[r2SCAN] Y2Ni4CuSb3 (space group P-4m2): imaginary part of the dielectric constant due to interband transitions at 0.5 eV = 74, imaginary part of the dielectric constant due to interband transitions at 0.75 eV = 41, imaginary part of the dielectric constant due to interband transitions at 1 eV = 26, imaginary part of the dielectric constant due to interband transitions at 1.25 eV = 22, imaginary part of the dielectric constant due to interband transitions at 1.5 eV = 17, imaginary part of the dielectric constant due to interband transitions at 2 eV = 11
[r2SCAN] Cu4SiP8 (space group I4_1/a): K/μ = 1.60, longitudinal speed of sound = 6.53 km/s, vt = 3.81 km/s, mean sound velocity vm = 4.23 km/s, Debye temp. = 497 K, κL,min = 1.2 W/m·K
[r2SCAN] PdPt4Au (space group P4/mmm): worst-axis resistivity scaling figure of merit ρ0 × λ = 8.79 ×10⁻¹⁶ Ω m², spin polarisation of the current = 6 %
[r2SCAN] Sc(SeO3)(OH) (space group P-1): V/N = 12.6 Å³/atom
[r2SCAN] Zr3Al3C5 (space group P63/mmc), dilute Ta solute (remark: it replaces Zr): dissolution enthalpy under solute-saturated conditions = 0.03 eV, volume change = -4.9 Å³ per solute atom
[r2SCAN] Ba5Yb8Zn4O21 (space group I4/m): principal component of the electric field gradient at the zinc site = 3.97 ×10²¹ V/m², EFG asymmetry (Zn) = 0.36, modulus of the zinc nuclear quadrupole coupling e²Qq/h = 11.7 MHz, frequency of the uppermost Zn NQR line = 3.43 MHz
[r2SCAN] calcium metavanadate (space group Pmn2_1): distance between the nearest vanadium and oxygen atoms = 1.64 Å, distance between the nearest calcium and oxygen atoms = 2.33 Å
[r2SCAN] BaSe3 (space group P-421m): Kurtz–Perry effective second-harmonic generation coefficient dKP = 6.27 pm/V, d_max for E(2ω) ∥ E(ω) = 8.57 pm/V, Miller δ = 0.026 pm/V
[r2SCAN] ZrMnSn (space group P6_3/mmc): net spin moment = 1.14 μB per atom
[r2SCAN] Sr2Ru2Ge2N (space group C2/m): unscreened free-electron (Drude) plasma energy = 3.32 eV, smallest principal Drude plasma energy ħω_p = 1.93 eV, lowest bulk plasmon energy = 13.92 eV, solar absorptance of an opaque sample = 51 %, fraction of daylight transmitted by a 10-nm-thick film = 33 %, bandwidth of hyperbolic dispersion = 0.00 eV
[r2SCAN] CsTlBeF4 (space group P2_1/m): Cs 5p PDOS per atom integrated over occupied states = 5.9, VBM-referenced center of mass of the occupied Cs 5p partial DOS = -5.94 eV, Tl 6s PDOS per atom integrated over occupied states = 1.8, VBM-referenced center of mass of the occupied Tl 6s partial DOS = -1.96 eV, Tl 6p PDOS per atom integrated over occupied states = 0.5, VBM-referenced center of mass of the occupied Tl 6p partial DOS = -3.12 eV
[r2SCAN] ScAgAuAl (space group F-43m): modulus of elasticity in shear = 31.4 GPa, elastic modulus = 86.4 GPa, Poisson coefficient = 0.38, D_calc = 8.93 g/cm^3, B = 118 GPa, universal anisotropy factor AU = 2.4
[HSE06] t-lanthanum orthovanadate, Cd substituting for vanadium, 1-in-6 replacement (remark: doubtful): calculated occupied-unoccupied gap = 0.000 eV, total magnetization of the cell = 1 μB, largest on-site spin moment = 0.168 μB
[r2SCAN] Ti3Pd4Al2 (space group C2/m): net spin moment = 0.00 μB per atom
[r2SCAN+rVV10] Ra2OIF (space group C2/m): hull distance = 0.0 meV/atom, atomization energy per atom = 4.66 eV atom⁻¹, D_calc = 6.63 g/cm^3, formation energy E_f calculated with spin–orbit coupling (SOC) = -2.953 eV atom⁻¹
[r2SCAN+rVV10] RbNaLiP (space group R3m): hull distance = 58 meV/atom, atomization energy per atom = 2.26 eV atom⁻¹, D_calc = 2.16 g/cm^3